r²SCAN run on Al2InPd8 [C2/m, no. 12] finished: CIELAB lightness = 81, CIELAB red-green coordinate a* = 0.00, b* (CIELAB color) = 5, CIE 1976 a,b chroma = 5
PET-MAD-S 1.6 (machine-learned potential) run on CdPb2S3 [Immm, no. 71] finished: lowest zone-centre optic mode frequency (negative when imaginary) = 14.51 cm⁻¹
SevenNet-0 (machine-learned potential) run on CrMoV2 (110) surface [P4/mmm, no. 123], 4.2-Å-thick slab finished: surface energy γ = 2.8 J m⁻²
AM05 run on lanthanum fluoride sulfide [R-3m, no. 166] finished: total energy with respect to the P4/nmm structure = 116.1 meV atom⁻¹
r2SCAN with HSE06 band edges run on CaO3Sr2 [P-3m1, no. 164], point defect Sr(Ca), under the most favorable growth conditions for the defect finished: E_form (EF at midgap) = -0.03 eV
HSE06+D3(BJ) run on PtTe6Ti2 [C2/m, no. 12], at a pressure of 6 GPa finished: calculated Eg = 0.0 eV
r²SCAN run on B2 IrSc finished: crystallographic density Dx = 11.89 g/cm3, E_hull (compound itself excluded from the hull) = -122 meV atom⁻¹, cohesive energy of the solid = 6.68 eV atom⁻¹, DOS at the Fermi level = 0.18 per eV per atom
r²SCAN run on Li4ScHf2N5 [P21/m] finished: formation enthalpy = -1.5 eV atom⁻¹
r²SCAN run on Y2O3 [R-3c] finished: rms displacement of Y along c at 298 K = 0.069 Å, u_rms,⊥c(Y, 298 K) = 0.065 Å, rms displacement of O along c at 298 K = 0.083 Å, u_rms,⊥c(O, 298 K) = 0.077 Å
HSE06 run on anatase (titania), point defect Fe(Ti) finished: double donor level (2+/1+) above Ev = 0.77 eV, double donor level (2+/1+) below Ec = 2.90 eV, donor level (1+/0) above Ev = 0.84 eV, donor ionization energy (1+/0) = 2.84 eV, acceptor ionization energy (0/1−) = 0.96 eV, acceptor level (0/1−) below Ec = 2.71 eV
r²SCAN run on AlHO5S [C2/c, no. 15] finished: K/μ = 1.51, P-wave velocity VP = 7.47 km/s, speed of sound (transverse waves) = 4.43 km/s, Debye-averaged speed of sound = 4.91 km/s, Debye temperature = 688 K, κ_min = 2.0 W/m·K
r²SCAN run on delta′-strontium metasilicate, temp. 600 K finished: phonon frequency below which 50% of the heat is carried for a grain size of 100 nm = 58 cm⁻¹, phonon frequency below which 90% of the heat is carried for a grain size of 100 nm = 280 cm⁻¹